According to DFT (r2SCAN), Mg4Hg2In2Te [I4/mmm] has a cell volume V (18 atoms) of 414.0 Å³.
According to EAM (force field), Ti₄CoAu [P4/mmm, No. 123] (remark: doubtful: it relaxed to a cell whose proportions differ from the given one's by over 8%) has a volume of the conventional unit cell of 100.1 Å³, a number of atoms in the cell of 6 and a volume per atom of 16.68 Å³.
At the DFT (PBE) level, antifluorite Li2S [Fm-3m] shows a unit cell volume of 186.5 Å³, a number of formula units Z of 4 and a volume per atom of 15.54 Å³.
According to r2SCAN+rVV10, CeAuSb2 [P4/nmm] has a unit-cell volume (8 atoms) of 199.4 Å³.
At the DFT (PBE) level, NaAg₂SbTe₄ [I-42m, No. 121] shows a cell volume V of 586.1 Å³ and a number of formula units Z of 2.
At the DFT (PBEsol) level, InGa₂Al₄P₇ [Imm2, No. 44] shows a cell volume V (28 atoms) of 588.3 Å³.
According to DFT (r2SCAN), CaPt2Al2 [P4/nmm] has a cell volume V (10 atoms) of 184.7 Å³.
According to r2SCAN+rVV10, Cs₄SrCdSe₄ [I222, No. 23] has a unit cell volume of 806.6 Å³ and a number of formula units Z of 2.
At the hybrid DFT (HSE06) level, Mg₃CdSe₄ [P-4m2, No. 115] shows a cell volume of 216.1 Å³ and a number of formula units Z of 1.
According to r2SCAN+rVV10, arsenic(V) oxide [C2/c, No. 15] has a unit cell volume of 317.2 Å³, a number of formula units Z of 4 and a volume per atom of 11.33 Å³.
According to DFT (r2SCAN), BaCa₈As₆ [R-3, No. 148] has a conventional cell volume (hexagonal axes) of 1359 Å³ and a number of atoms in the cell of 45.
At the PET-OMat-S (machine-learned potential) level, TiTaRu₂ [P2/m, No. 10] shows a unit cell volume (4 atoms) of 63.46 Å³.
At the DFT (PBEsol) level, cotunnite-type calcium hydride [Pnma, No. 62] shows a unit cell volume (Z = 4) of 137.1 Å³.
At the DFT (r2SCAN) level, SnSi6 [P-1] shows a volume of the unit cell of 306.9 Å³, a number of formula units Z of 2 and a volume per atom of 21.92 Å³.
At the rev-vdW-DF2 level, Au₂MgZnAs₂ [P-4m2, No. 115] shows a conventional cell volume of 121.1 Å³ and a number of formula units Z of 1.
According to PET-OMAD-S (machine-learned potential), Sc₆Zn₅Si [Cmmm, No. 65] has a cell volume V (24 atoms) of 425.8 Å³.
At the PET-OMat-S (machine-learned potential) level, Co₂AgCu₂Al₅ [Cm, No. 8] shows a cell volume V of 281.3 Å³ and a number of atoms in the cell of 20.
At the r2SCAN+rVV10 level, Cs₄CmO₄ [C2/m, No. 12] shows a cell volume V of 429.1 Å³, a number of atoms in the cell of 18 and a volume per atom of 23.84 Å³.
At the DFT (LDA) level, sodium metasilicate [Cmc2₁, No. 36] shows a unit-cell volume of 293.3 Å³ and a number of formula units Z of 4.
At the r2SCAN+D4 level, LaAt₃ [Cmcm, No. 63] shows a cell volume V of 693.3 Å³, a number of atoms in the cell of 16 and a volume per atom of 43.33 Å³.
According to MACE-MPA-0 (machine-learned potential), K₂AuBi [Cmcm, No. 63] has a conventional cell volume (Z = 4) of 588.2 Å³.
According to DFT (r2SCAN), Ba(SeH)F [Amm2, No. 38] has a unit cell volume of 171.9 Å³ and a number of formula units Z of 2.
According to DFT (r2SCAN), Mn₂Pd₈Al [C2/m, No. 12] has a unit cell volume (Z = 2) of 324.5 Å³.
At the rev-vdW-DF2 level, KNa₃H₄ [Pm-3m, No. 221] shows a unit cell volume of 131.1 Å³, a number of formula units Z of 1 and a volume per atom of 16.39 Å³.
According to DFT (r2SCAN), titanium diarsenide [Pnnm, No. 58] has a unit cell volume of 412.8 Å³, a number of formula units Z of 8 and a volume per atom of 17.20 Å³.
At the vdW-DF-cx level, SeO2 [Pna21] shows a unit-cell volume (Z = 4) of 187.1 Å³.
At the hybrid DFT (HSE06) level, LaCu₄ [I4/mmm, No. 139] shows a cell volume V (10 atoms) of 173.9 Å³.
At the hybrid DFT (HSE06) level, ZrTi₂CuN [P4/mmm, No. 123] shows a volume of the unit cell of 72.71 Å³ and a number of formula units Z of 1.
At the GFN1-xTB (tight binding) level, Ag5FBr4 [I4/mmm] shows a conventional cell volume of 491.6 Å³ and a number of formula units Z of 2.
According to DFT (r2SCAN), ordered CdTe₀.₇₅Se₀.₂₅ [I-42m, No. 121] has a volume of the conventional unit cell of 538.2 Å³ and a number of atoms in the cell of 16.
At the DFT (PBE) level, Hg₂Mg₂S₃Se [P3m1, No. 156] shows a unit-cell volume of 414.3 Å³, a number of formula units Z of 2 and a volume per atom of 25.89 Å³.
At the PET-OMat-S (machine-learned potential) level, HfZrCN [Pmm2, No. 25] shows a conventional cell volume (8 atoms) of 98.89 Å³ and a volume per atom of 12.36 Å³.